First-principles data

compound & symmetry & functional & remark & magnetic moment per formula unit [μB] \\
\hline
PtRhTe3 & No. 186 & r2SCAN+rVV10 & - & 0.00 \\
Na4Tl3FeO8 & No. 12 & r2SCAN+U & - & 0.00 \\
B19 TiAu martensite & - & MS-B86bl & other calculations of this phase find no net moment & 1.09 \\
EuCa6 & No. 148 & HSE06 hybrid DFT & another spin order may be lower & 8.25 \\
Na2Ba2Au12Ga3 & No. 12 & r2SCAN meta-GGA & - & 0.00 \\
WCo7Rh & No. 44 & DFT (PBEsol) & another spin order may be lower & 7.78 \\
L12 Pt3Cu & No. 221 & r2SCAN meta-GGA & - & 0.00 \\
Cs2MnZnF6 & No. 123 & r2SCAN meta-GGA & - & 0.00 \\